Task: estimate the HSE06 result for LaIrP in I41md.
Answer: frequency of the lowest Γ-point optical mode (negative values denote imaginary frequencies) 86.16 1/cm

Q: What does PBEsol give for PbGe2 in #44?
A: The frequency of the lowest Γ-point optical mode (negative values denote imaginary frequencies) is 32.81 1/cm.

Task: estimate the PBEsol result for La3FeBi in #160 ((0001) in-plane biaxial strain of +1%).
Answer: frequency of the lowest Γ-point optical mode (negative values denote imaginary frequencies) -46.75 1/cm

Q: What does HSE12s give for CuCd2GaS4 in #82?
A: The frequency of the lowest Γ-point optical mode (negative values denote imaginary frequencies) is 66.31 1/cm.

Task: estimate the GAM result for NaAlSi in #187.
Answer: frequency of the lowest Γ-point optical mode (negative values denote imaginary frequencies) 125.8 1/cm

Task: estimate the r2SCAN result for dhcp aluminium ((0001) in-plane biaxial strain of +1.5%).
Answer: frequency of the lowest Γ-point optical mode (negative values denote imaginary frequencies) 98.20 1/cm

Task: estimate the r2SCAN result for TiPdPtGa in #216 (fixed TiPdNiGa cell).
Answer: frequency of the lowest Γ-point optical mode (negative values denote imaginary frequencies) 89.68 1/cm

Q: What does HSE06 give for ZnInGaHfN4 in Pm?
A: The frequency of the lowest Γ-point optical mode (negative values denote imaginary frequencies) is 97.45 1/cm.

Task: estimate the PBEsol result for Ba2SrLa3Ca6 in #107.
Answer: frequency of the lowest Γ-point optical mode (negative values denote imaginary frequencies) 37.34 1/cm

Q: What does r2SCAN give for antifluorite dimagnesium silicide (uniaxial [001] strain of +2.4%, laterally clamped)?
A: The frequency of the lowest Γ-point optical mode (negative values denote imaginary frequencies) is 242.3 1/cm.

Task: estimate the GFN1-xTB (tight binding) result for GaAl3P3Sb in Cm (-3% uniaxial strain along [010]).
Answer: frequency of the lowest Γ-point optical mode (negative values denote imaginary frequencies) 20.03 1/cm

Task: estimate the r2SCAN result for Y2Ag in #140.
Answer: frequency of the lowest Γ-point optical mode (negative values denote imaginary frequencies) 58.67 1/cm

Task: estimate the rVV10 result for Sn2WMoSe8 in P3m1 (on the lattice of Sn2WMoS8).
Answer: frequency of the lowest Γ-point optical mode (negative values denote imaginary frequencies) 17.41 1/cm

Task: estimate the PBEsol result for Sr2Au in Pnnm.
Answer: frequency of the lowest Γ-point optical mode (negative values denote imaginary frequencies) 39.32 1/cm

Q: What does PBEsol give for ordered Ta0.5Nb0.5WMo4 in #2 ((100) in-plane biaxial strain of +1.2%)?
A: The frequency of the lowest Γ-point optical mode (negative values denote imaginary frequencies) is 121.9 1/cm.

Task: estimate the PBEsol result for PtSn2 in #58.
Answer: frequency of the lowest Γ-point optical mode (negative values denote imaginary frequencies) 54.75 1/cm

Q: What does EAM (force field) give for Zr2TiAu in #123 ((100) in-plane biaxial strain of -0.8%)?
A: The frequency of the lowest Γ-point optical mode (negative values denote imaginary frequencies) is 70.61 1/cm.

Task: estimate the rVV10 result for stibnite Sb2S3 in Pnma (+2% uniaxial strain along [001]).
Answer: frequency of the lowest Γ-point optical mode (negative values denote imaginary frequencies) 19.97 1/cm

Q: What does GFN1-xTB (tight binding) give for 4H-metallic silver in #194 (-1.2% axial strain in the [11-20] direction)?
A: The frequency of the lowest Γ-point optical mode (negative values denote imaginary frequencies) is 44.46 1/cm.

Task: estimate the PBEsol result for 8H-carborundum ((0001) in-plane biaxial strain of +1%).
Answer: frequency of the lowest Γ-point optical mode (negative values denote imaginary frequencies) 109.8 1/cm, isotropic average of the lattice thermal conductivity tensor at 300 K 304.2 W/(m K), 300 K lattice thermal conductivity (LTC) transverse to the c axis 344.3 W/(m K), κL,c(300 K) 224.1 W/(m K) and mean κ_lat of the monoisotopic crystal at T = 300 K 340.5 W/(m K)
Experiment gives SiC (4H, P63mc) a thermal conductivity of 480 W/(m K) (single crystal, 5e+15 carriers per cm³, in the basal plane, 298 K, n-type, steady-state temperature difference). Experiment gives unstrained SiC (4H, P63mc) a thermal conductivity of 4.9 W/(cm K), or 490 W/(m K) (298 K, high purity) and a thermal conductivity of 345 W/(m K) (single crystal, along c, 300 K, semi-insulating).

Q: What does PBEsol give for NaBa4B3N6 in #229?
A: The frequency of the lowest Γ-point optical mode (negative values denote imaginary frequencies) is 45.41 1/cm, the isotropic average of the lattice thermal conductivity tensor at 300 K is 2.088 W/(m K) and the mean κ_lat of the monoisotopic crystal at T = 300 K is 2.086 W/(m K).

Task: estimate the PBEsol result for NiCuAl in #63 ((010) in-plane biaxial strain of +1.2%).
Answer: frequency of the lowest Γ-point optical mode (negative values denote imaginary frequencies) 91.22 1/cm

Task: estimate the PET-OMat-S (machine-learned potential) result for caesium iodide in #194.
Answer: frequency of the lowest Γ-point optical mode (negative values denote imaginary frequencies) 34.47 1/cm

Task: estimate the PBEsol result for ordered Sn0.2Si0.8C in #82.
Answer: frequency of the lowest Γ-point optical mode (negative values denote imaginary frequencies) 224.6 1/cm, relative permittivity εr (electronic contribution, averaged over directions) 7.801, isotropic average of the lattice thermal conductivity tensor at 300 K 115.9 W/(m K), 300 K lattice thermal conductivity (LTC) transverse to the c axis 115.9 W/(m K), κL,c(300 K) 116.0 W/(m K) and mean κ_lat of the monoisotopic crystal at T = 300 K 132.8 W/(m K)

Q: What does PET-MAD-S 1.6 (machine-learned potential) give for LaAuCdSb2 in P3m1?
A: The frequency of the lowest Γ-point optical mode (negative values denote imaginary frequencies) is 49.31 1/cm.

Q: What does r2SCAN give for NaCuHgSnSe4 in I-4 (-2.4% biaxial strain in the (110) plane)?
A: The frequency of the lowest Γ-point optical mode (negative values denote imaginary frequencies) is 27.10 1/cm.

Task: estimate the r2SCAN result for ordered Cs0.5Rb0.5MgSb in #99.
Answer: frequency of the lowest Γ-point optical mode (negative values denote imaginary frequencies) 56.46 1/cm, isotropic average of the lattice thermal conductivity tensor at 300 K 2.100 W/(m K), 300 K lattice thermal conductivity (LTC) transverse to the c axis 2.809 W/(m K), κL,c(300 K) 0.682 W/(m K) and mean κ_lat of the monoisotopic crystal at T = 300 K 2.127 W/(m K)

Q: What does LDA give for AuSb in Cmcm?
A: The frequency of the lowest Γ-point optical mode (negative values denote imaginary frequencies) is 61.58 1/cm.

Task: estimate the r2SCAN result for AgAlSiSe4 in #82 (+1% axial strain in the [001] direction).
Answer: frequency of the lowest Γ-point optical mode (negative values denote imaginary frequencies) 50.91 1/cm, relative permittivity εr (electronic contribution, averaged over directions) 6.220, direction-averaged n(0) 2.494 and optical anisotropy Δn (ne − no) -0.037

Q: What does PET-OMAD-S (machine-learned potential) give for Pt2Cu5Ni in I4/mmm?
A: The frequency of the lowest Γ-point optical mode (negative values denote imaginary frequencies) is 65.02 1/cm.

Task: estimate the PBEsol result for LaAsTe in #129.
Answer: frequency of the lowest Γ-point optical mode (negative values denote imaginary frequencies) -102.3 1/cm

Task: estimate the r2SCAN result for PtMn3B2 in #42.
Answer: frequency of the lowest Γ-point optical mode (negative values denote imaginary frequencies) -164.8 1/cm